Formula  Symmetry  System  Theory  Remark  Result
Y7BCl12  R-3  -  r2SCAN+rVV10  -  Js 0.045 T; spin polarization P at the Fermi energy 0.0 %
K2U3O8(IO3)4  P-1, no. 2  -  r2SCAN  -  rigidity modulus 18 GPa; Young's modulus (Y) 44 GPa
wurtzite BeS  P63mc  -  r2SCAN  -  rigidity modulus 69 GPa; Young's modulus (Y) 167 GPa
calcite-type InBO3  -  -  r2SCAN+rVV10  -  density ρ 5.54 g cm⁻³; signed distance to the hull of all other phases (positive above) -93 meV/atom; E_coh per atom 5.84 eV/atom
Cu2HgSiTe3S  Cm, no. 8  -  r2SCAN with spin–orbit coupling  The undoped crystal's own electrons and holes change the coefficient by 10 μV/K or more up to 10¹⁸ per cm³ at 300 K, up to 10¹⁹ at 600 K and up to 10²⁰ at 900 K, and the second set's often at heavier doping and lower temperature too. Those values, of which some even have their sign reversed, hang on the gap, and on giving electrons and holes the same relaxation time. r2SCAN usually makes a gap too narrow. HSE06 gives these bands a gap of 0.70 eV  intrinsic conductivity normalised by the relaxation time τ at 300 K 0.030 ×10¹⁸ per Ω m s; intrinsic conductivity normalised by the relaxation time τ at 600 K 0.46 ×10¹⁸ per Ω m s; intrinsic conductivity normalised by the relaxation time τ at 900 K 1.6 ×10¹⁸ per Ω m s
Bi6GeTe10  R-3m, no. 166  -  r2SCAN with spin–orbit coupling  The undoped crystal's own electrons and holes change the coefficient by 10 μV/K or more up to 10¹⁹ per cm³ at 300 K, up to 10²⁰ at 600 K and up to 10²⁰ at 900 K, and the second set's often at heavier doping and lower temperature too. Those values, of which some even have their sign reversed, hang on the gap, and on giving electrons and holes the same relaxation time. r2SCAN usually makes a gap too narrow. HSE06 gives these bands a gap of 0.02 eV  Seebeck coefficient S of the undoped material at 900 K -20 μV/K
AgCuZnSnTe4  I-4, no. 82  point defect F_Te, in the growth limit that most favours this defect  r2SCAN+rVV10 with HSE06 band edges  further charges may be stable  formation energy at the VBM for charge state +1 1.65 eV; formation energy at the VBM for charge state -1 1.93 eV
HfNbCu  P4/nmm, no. 129  -  SCAN  -  atomic volume 16.9 Å³/atom
Y3Mg2RhIr2In(010) surface  Amm2, no. 38  terminated by Ir over Y and, on the other side, terminated by Mg over YRhIn  r2SCAN  -  mean surface energy γ 1.28 J m⁻²; tensile surface stress averaged over both faces and all in-plane directions 1.5 N/m
Sr4CoMn2O9  P1  -  r2SCAN+U  -  B/G 1.83; longitudinal sound velocity vL 6.20 km s⁻¹; transverse sound velocity 3.48 km s⁻¹; average speed of sound 3.88 km s⁻¹; θD 492 K; minimum lattice thermal conductivity 1.3 W/(m·K)
K2NbF7  P21/c  -  HSE06  -  computed band gap 6.95 eV
Cu2Cr3NbS8  R-3m, no. 166  -  HSE12  -  maximum local spin moment 2.983 Bohr magnetons
P4/nmm BaZrN2(001) on I4/mmm SnF4(001)  -  -  r2SCAN+rVV10  -  interface separation energy 0.95 J m⁻²; shortest interfacial contact distance 2.79 angstrom
CsBrF4  Immm, no. 71  -  r2SCAN  -  static k value 6.7
Ag6MnCl12  R-3, no. 148  -  r2SCAN+U+rVV10  -  computed band gap 0.00 eV
NbNiTeSe  Pmna  -  r2SCAN+rVV10  -  unscreened intraband plasma energy 1.93 eV; minimum principal-axis bare plasma energy ħω_p,min 1.25 eV; lowest plasmon frequency 19.61 eV; solar absorptance of an opaque sample 57 %; T_vis of a 10 nm film 31 %; width of the hyperbolic region 0.00 eV